DFT-r2SCAN predicts that Co₃MnS₈ (space group #148) has a largest atomic magnetic moment of 4.14 μB, a magnetization of 0.51 T, a Fermi-level spin polarization magnitude of 100 % and an energy of the lowest non-ferromagnetic order relative to the ferromagnetic state of 35 meV per magnetic atom.
DFT-HSE06 gives ordered Cd₀.₅Zn₀.₅S (space group #156) a theoretical width of the largest electronic gap close to E_F of 2.487 eV and a theoretical electronic gap between occupied and empty levels of 2.487 eV.
DFT-PBEsol gives YIrH3 (space group Pm-3m) a formation energy of -0.55 eV atom⁻¹.
DFT-r2SCAN gives AcCdInO₄ (space group #14) a crystal density of 8.34 g/cm3, an energy above the convex hull of competing phases of 92 meV per atom and a crystal binding energy relative to isolated atoms of 4.88 eV atom⁻¹.
DFT-HSE06 gives CsAlO₂ (space group #227) a theoretical direct band gap of 6.15 eV.
DFT-PBE gives a RbLaO₂(11-20) slab (space group #166) (3.8 Å thin film) a surface energy of 0.52 J/m2.
DFT-r2SCAN gives K₃NbWO₇ (space group #36) a r2SCAN-calculated ε_inf of 4.10.
r2SCAN+rVV10 gives Tl4SiS4 (space group I-4) a theoretical band gap of 1.79 eV. In experiments on Tl4SiS4 (phase not stated), the band gap is 2.2 eV.